Simulation summary

When Na2PaNpO6 [P21/c] is calculated with r2SCAN, the energy above hull is 49 meV/atom, the cohesive energy is 6.11 eV/atom, the density is 7.13 g/cm³ and the formation energy with spin-orbit coupling is -3.138 eV/atom.
We ran r2SCAN on CaCu2O4 [Pbcm] and found that its energy above hull is 24 meV/atom, its cohesive energy is 4.51 eV/atom and its density is 4.81 g/cm³.
We ran r²SCAN+rVV10 on C9H20N4 [Cmc2_1] and found that its energy above hull is 129 meV/atom, its cohesive energy is 4.22 eV/atom and its density is 1.20 g/cm³.
When TiO2 (Pnma) is measured, the density is 3.87 g/cm³ (TiO2-R (ramsdellite)). When TiO2 (phase not stated) is measured, the cohesive energy is 1916 kJ/mol (atomization enthalpy from thermochemical formation enthalpies). When ramsdellite-type titanium(IV) oxide is calculated with r2SCAN, the energy above hull is 57 meV/atom, the cohesive energy is 6.72 eV/atom and the density is 3.90 g/cm³.
When Fe3O4 (inverse spinel, Fd-3m) is measured, the density is 5.2 g/cm³. When ferrosoferric oxide [Imma] is calculated with r²SCAN+U, the energy above hull is 0.0 meV/atom and the density is 5.11 g/cm³.
We ran r2SCAN on Gd2H4Te [R-3m] and found that its energy above hull is 15 meV/atom, its cohesive energy is 3.75 eV/atom, its density is 7.41 g/cm³ and its formation energy with spin-orbit coupling is -0.940 eV/atom.
We ran r²SCAN+rVV10 on UHSI [R3m] and found that its energy above hull is 76 meV/atom, its cohesive energy is 4.40 eV/atom, its density is 7.13 g/cm³ and its formation energy with spin-orbit coupling is -1.182 eV/atom.
When Sr2MgAs2 [Ibam] is calculated with r²SCAN+rVV10, the energy above hull is 26 meV/atom, the cohesive energy is 3.62 eV/atom and the density is 4.12 g/cm³.
We ran r2SCAN on K2Tl2OsO6 [C2/m] and found that its energy above hull is 36 meV/atom, its cohesive energy is 4.06 eV/atom, its density is 6.26 g/cm³ and its formation energy with spin-orbit coupling is -1.216 eV/atom.
When C16H28N2NiO8 [P-1] is calculated with r²SCAN+rVV10, the energy above hull is 195 meV/atom, the cohesive energy is 4.47 eV/atom and the density is 1.72 g/cm³.
We ran r²SCAN+rVV10 on C12H11I2N2ORh [P-1] and found that its energy above hull is 212 meV/atom, its cohesive energy is 4.92 eV/atom, its density is 2.56 g/cm³ and its formation energy with spin-orbit coupling is -0.115 eV/atom.
When K3LiMo2O8 [P-3m1] is calculated with r2SCAN, the energy above hull is 26 meV/atom, the cohesive energy is 4.99 eV/atom and the density is 3.31 g/cm³.
When Ac2UNpO8 [P-1] is calculated with r2SCAN, the energy above hull is 65 meV/atom, the cohesive energy is 6.90 eV/atom, the density is 9.63 g/cm³ and the formation energy with spin-orbit coupling is -3.614 eV/atom.
We ran r²SCAN+rVV10 on AuAsS [Pca2_1] and found that its energy above hull is 5 meV/atom, its cohesive energy is 3.42 eV/atom, its density is 7.70 g/cm³ and its formation energy with spin-orbit coupling is -0.111 eV/atom.
We ran r²SCAN+U on barium hexahydroxocuprate(II) [P2_1/c] and found that its energy above hull is 0.0 meV/atom and its density is 4.50 g/cm³.
We ran r²SCAN+U on Bi2FeGaO6 [Cm] and found that its energy above hull is 21 meV/atom, its density is 7.97 g/cm³ and its formation energy with spin-orbit coupling is -1.549 eV/atom.
When BaAg2SiSe2S2 [C2] is calculated with r²SCAN+rVV10, the energy above hull is 12 meV/atom, the cohesive energy is 4.11 eV/atom and the density is 5.17 g/cm³.
When Sr8Sb5Br [I-4] is calculated with r²SCAN+rVV10, the energy above hull is 7 meV/atom, the cohesive energy is 3.63 eV/atom, the density is 4.71 g/cm³ and the formation energy with spin-orbit coupling is -1.418 eV/atom.
When PbAc2I2 [R-3m] is calculated with r²SCAN+rVV10, the energy above hull is 0.0 meV/atom, the cohesive energy is 4.10 eV/atom, the density is 6.86 g/cm³ and the formation energy with spin-orbit coupling is -1.372 eV/atom.
When Li2SrVCl6 [R3] is calculated with r²SCAN+U, the energy above hull is 53 meV/atom and the density is 2.66 g/cm³.
When AcWN3 [R3c] is calculated with r2SCAN, the energy above hull is 0.0 meV/atom, the cohesive energy is 6.37 eV/atom, the density is 11.07 g/cm³ and the formation energy with spin-orbit coupling is -1.185 eV/atom.
When AuRuF6 [R-3] is calculated with r2SCAN, the energy above hull is 46 meV/atom, the cohesive energy is 3.48 eV/atom, the density is 5.89 g/cm³ and the formation energy with spin-orbit coupling is -1.592 eV/atom.
We ran r²SCAN+rVV10 on Tl3PbPu2S6 [C2/m] and found that its energy above hull is 0.0 meV/atom, its cohesive energy is 4.21 eV/atom, its density is 7.71 g/cm³ and its formation energy with spin-orbit coupling is -1.155 eV/atom.
When Al2TiCl8 [C2/c] is calculated with r²SCAN+U+rVV10, the energy above hull is 21 meV/atom and the density is 2.27 g/cm³.